{"formula": "ruthenium aluminum boride RuAl2B2", "sg": "P4/mbm", "xc": "PBEsol+DMFT", "Sommerfeld parameter γ [mJ/(mol K²)]": 3.020}
{"formula": "intermetallic CoAl4", "sg": "I4/mmm", "xc": "DFT-PBEsol", "lowest zone-centre optic mode frequency (negative when imaginary) [cm-1]": 85.45, "average linear thermal expansion coefficient at 300 K [×10⁻⁶ K⁻¹]": 14.32, "heat-capacity-weighted average of the mode Grüneisen parameters at 300 K": 1.745, "isobaric heat capacity at 300 K [J/(mol K)]": 115.30, "entropy at 298.15 K [J/(mol K)]": 123.80}
{"formula": "lanthanum yttrium telluride LaYTe3", "sg": "Cmcm", "xc": "r²SCAN+rVV10", "constant-volume heat capacity at 50 K [J/(mol K)]": 65.5, "constant-volume heat capacity at 100 K [J/(mol K)]": 102.5, "constant-volume heat capacity at 200 K [J/(mol K)]": 118.5, "constant-volume heat capacity at 298 K [J/(mol K)]": 121.5, "constant-volume heat capacity at 600 K [J/(mol K)]": 124.0, "constant-volume heat capacity at 1000 K [J/(mol K)]": 124.5}
{"formula": "barium calcium ruthenium silicide BaCaRu2Si2", "sg": "P4mm", "xc": "DFT-r2SCAN", "ΔE_hull [meV atom⁻¹]": 23, "atomization energy per atom [eV/atom]": 4.99, "electronic DOS g(E_F) [per eV per atom]": 0.49, "bare Sommerfeld coefficient [mJ/(mol K²)]": 6.96, "density ρ [g/cm^3]": 5.15}
{"formula": "intermetallic Sr2PdGa3", "sg": "Pmm2", "xc": "DFT-r2SCAN", "ΔE_hull [meV atom⁻¹]": 41, "atomization energy per atom [eV/atom]": 3.32, "electronic DOS g(E_F) [per eV per atom]": 0.57, "bare Sommerfeld coefficient [mJ/(mol K²)]": 7.98, "density ρ [g/cm^3]": 5.40}
{"formula": "niobium oxide NbO", "sg": "P4/nmm", "xc": "PBEsol+DMFT", "Sommerfeld parameter γ [mJ/(mol K²)]": 4.122, "experiment": "NbO (ordered defect NaCl, Pm-3m): Sommerfeld coefficient = 2.48 mJ/(mol K²)"}
{"formula": "glassy Ge–As–Se (18 at.% Ge, 40 at.% As and 42 at.% Se)", "xc": "r²SCAN+rVV10", "remark": "a learned potential made the glass", "phonon entropy S_ph (T = 300 K) [k_B per atom]": 4.73, "phonon zero-point energy [meV atom⁻¹]": 28.2}
{"formula": "HfZrGa2", "sg": "Amm2", "xc": "DFT-r2SCAN", "ΔE_hull [meV atom⁻¹]": 1, "atomization energy per atom [eV/atom]": 5.10, "electronic DOS g(E_F) [per eV per atom]": 0.50, "bare Sommerfeld coefficient [mJ/(mol K²)]": 4.68, "density ρ [g/cm^3]": 9.01, "SOC-corrected formation energy [eV/atom]": -0.663}
{"formula": "Sc3CPb", "sg": "Pm-3m", "xc": "DFT-PBEsol", "lowest zone-centre optic mode frequency (negative when imaginary) [cm-1]": 126.3, "average linear thermal expansion coefficient at 300 K [×10⁻⁶ K⁻¹]": 8.639, "heat-capacity-weighted average of the mode Grüneisen parameters at 300 K": 1.364, "isobaric heat capacity at 300 K [J/(mol K)]": 111.35, "entropy at 298.15 K [J/(mol K)]": 137.35}
{"formula": "PuMn2", "sg": "R-3m", "xc": "DFT-r2SCAN", "ΔE_hull [meV atom⁻¹]": 0.0, "atomization energy per atom [eV/atom]": 3.35, "electronic DOS g(E_F) [per eV per atom]": 0.59, "bare Sommerfeld coefficient [mJ/(mol K²)]": 4.14, "density ρ [g/cm^3]": 10.85, "SOC-corrected formation energy [eV/atom]": -0.128, "experiment": "PuMn2 (Cu2Mg type, Fd-3m): density = 11.95 g/cm³ (X-ray)"}
{"formula": "LaAl2N3", "sg": "Cmc21", "xc": "r²SCAN, harmonic", "ω_upper/ω_lower of the lowest phonon gap (r2SCAN, 1 if none)": 1.08, "vibrational zero-point energy at the r²SCAN level [meV atom⁻¹]": 79.0, "vibrational contribution to the entropy at 298 K using the r²SCAN functional [J/(mol K)]": 100.2}
{"formula": "Sr3Ca5Mn8O23", "sg": "Pm", "xc": "r²SCAN+U", "ΔE_hull [meV atom⁻¹]": 50, "electronic DOS g(E_F) [per eV per atom]": 0.06, "bare Sommerfeld coefficient [mJ/(mol K²)]": 5.5, "density ρ [g/cm^3]": 4.88}
{"formula": "calcium magnesium telluride Ca4MgTe5", "sg": "R-3m", "xc": "r²SCAN+rVV10", "entropy of lattice vibrations at 50 K [J/(mol K)]": 56, "entropy of lattice vibrations at 100 K [J/(mol K)]": 158, "entropy of lattice vibrations at 200 K [J/(mol K)]": 305, "entropy of lattice vibrations at 298 K [J/(mol K)]": 399, "entropy of lattice vibrations at 600 K [J/(mol K)]": 570, "entropy of lattice vibrations at 1000 K [J/(mol K)]": 697}
{"formula": "intermetallic VCr2Mn", "sg": "F-43m", "xc": "DFT-r2SCAN", "ΔE_hull [meV atom⁻¹]": 30, "atomization energy per atom [eV/atom]": 3.80, "electronic DOS g(E_F) [per eV per atom]": 0.19, "bare Sommerfeld coefficient [mJ/(mol K²)]": 1.76, "density ρ [g/cm^3]": 6.64}
{"formula": "cobalt selenide Co2Se3", "sg": "P21/m", "xc": "PBEsol+DMFT", "Sommerfeld parameter γ [mJ/(mol K²)]": 8.580}
{"formula": "intermetallic ScNi2In", "sg": "Pmma", "xc": "DFT-r2SCAN", "ΔE_hull [meV atom⁻¹]": 19, "atomization energy per atom [eV/atom]": 4.38, "electronic DOS g(E_F) [per eV per atom]": 0.76, "bare Sommerfeld coefficient [mJ/(mol K²)]": 7.16, "density ρ [g/cm^3]": 7.13}
{"formula": "copper cobalt oxide Cu2CoO4", "sg": "Fd-3m", "xc": "r²SCAN+U", "ΔE_hull [meV atom⁻¹]": 81, "electronic DOS g(E_F) [per eV per atom]": 0.03, "bare Sommerfeld coefficient [mJ/(mol K²)]": 0.42, "density ρ [g/cm^3]": 5.90}
{"formula": "praseodymium boride PrB6", "sg": "Pm-3m", "xc": "DFT-r2SCAN", "ΔE_hull [meV atom⁻¹]": 0.0, "electronic DOS g(E_F) [per eV per atom]": 0.10, "bare Sommerfeld coefficient [mJ/(mol K²)]": 1.68, "density ρ [g/cm^3]": 4.81, "experiment": "density = 4.84 g/cm³ (cubic, 298 K)"}
{"formula": "intermetallic Ba6Pd2Pt", "sg": "Pnnm", "xc": "DFT-r2SCAN", "ΔE_hull [meV atom⁻¹]": 5, "atomization energy per atom [eV/atom]": 3.44, "electronic DOS g(E_F) [per eV per atom]": 0.42, "bare Sommerfeld coefficient [mJ/(mol K²)]": 8.82, "density ρ [g/cm^3]": 5.06, "SOC-corrected formation energy [eV/atom]": -0.519}
{"formula": "intermetallic Ir5Pd", "sg": "P4/mmm", "xc": "PBEsol+DMFT", "Sommerfeld parameter γ [mJ/(mol K²)]": 14.472}
{"formula": "SrMgIn", "sg": "C2/m", "xc": "DFT-r2SCAN", "ΔE_hull [meV atom⁻¹]": 39, "atomization energy per atom [eV/atom]": 2.36, "electronic DOS g(E_F) [per eV per atom]": 0.54, "bare Sommerfeld coefficient [mJ/(mol K²)]": 3.84, "density ρ [g/cm^3]": 4.06}
{"formula": "SrNi2GeN", "sg": "Cmcm", "xc": "DFT-r2SCAN", "ΔE_hull [meV atom⁻¹]": 101, "atomization energy per atom [eV/atom]": 4.40, "electronic DOS g(E_F) [per eV per atom]": 0.48, "bare Sommerfeld coefficient [mJ/(mol K²)]": 5.65, "density ρ [g/cm^3]": 6.61}
{"formula": "Al3Ni2", "sg": "Immm", "case": "-1% biaxial strain in the (100) plane", "xc": "PBEsol+DMFT", "Sommerfeld parameter γ [mJ/(mol K²)]": 5.225}
{"formula": "glassy Ag–Ge–Te–Se (7 at.% Ag, 26 at.% Ge, 43 at.% Te and 24 at.% Se)", "xc": "r²SCAN+rVV10", "remark": "a learned potential made the glass", "phonon entropy S_ph (T = 300 K) [k_B per atom]": 5.46, "phonon zero-point energy [meV atom⁻¹]": 21.8}
{"formula": "vanadium hafnium tungsten sulfide V2HfWS8", "sg": "Pmm2", "case": "lattice fixed to that of V2TiWS8", "xc": "PBEsol+DMFT", "Sommerfeld parameter γ [mJ/(mol K²)]": 33.36}
{"formula": "molybdenum niobium oxide MoNbO4", "sg": "P-421m", "xc": "PBEsol+DMFT", "Sommerfeld parameter γ [mJ/(mol K²)]": 13.716}
{"formula": "copper gallium selenide CuGaSe2", "sg": "P-4m2", "xc": "DFT-PBEsol", "lowest zone-centre optic mode frequency (negative when imaginary) [cm-1]": 62.98, "average linear thermal expansion coefficient at 300 K [×10⁻⁶ K⁻¹]": 7.804, "heat-capacity-weighted average of the mode Grüneisen parameters at 300 K": 0.899, "isobaric heat capacity at 300 K [J/(mol K)]": 95.04, "entropy at 298.15 K [J/(mol K)]": 144.76, "experiment": "CuGaSe2 (chalcopyrite, I-42d): linear thermal expansion coefficient = 13.1 10⁻⁶/K (along a, 300 to 670 K)"}
{"formula": "intermetallic Sc5MgZr4", "sg": "P4/mmm", "xc": "DFT-r2SCAN", "ΔE_hull [meV atom⁻¹]": 41, "atomization energy per atom [eV/atom]": 4.44, "electronic DOS g(E_F) [per eV per atom]": 1.06, "bare Sommerfeld coefficient [mJ/(mol K²)]": 25.1, "density ρ [g/cm^3]": 4.28}
{"formula": "barium calcium manganese nitride Ba2CaMnN4", "sg": "Pbca", "xc": "DFT-r2SCAN", "ΔE_hull [meV atom⁻¹]": 0.0, "atomization energy per atom [eV/atom]": 4.48, "electronic DOS g(E_F) [per eV per atom]": 0.30, "bare Sommerfeld coefficient [mJ/(mol K²)]": 5.76, "density ρ [g/cm^3]": 5.01}
{"formula": "titanium silver boride TiAgB", "sg": "Cmcm", "case": "(100) biaxial strain, ε = -2.4%", "xc": "PBEsol+DMFT", "Sommerfeld parameter γ [mJ/(mol K²)]": 3.030}
{"formula": "ordered W0.5Mo0.5", "sg": "Fd-3m", "xc": "r²SCAN, harmonic", "ω_upper/ω_lower of the lowest phonon gap (r2SCAN, 1 if none)": 1, "vibrational zero-point energy at the r²SCAN level [meV atom⁻¹]": 33.9, "vibrational contribution to the entropy at 298 K using the r²SCAN functional [J/(mol K)]": 30.0}
{"formula": "scandium protactinium sulfide Sc3PaS6", "sg": "P21/m", "xc": "DFT-r2SCAN", "ΔE_hull [meV atom⁻¹]": 21, "atomization energy per atom [eV/atom]": 5.73, "electronic DOS g(E_F) [per eV per atom]": 0.32, "bare Sommerfeld coefficient [mJ/(mol K²)]": 7.6, "density ρ [g/cm^3]": 4.54, "SOC-corrected formation energy [eV/atom]": -2.110}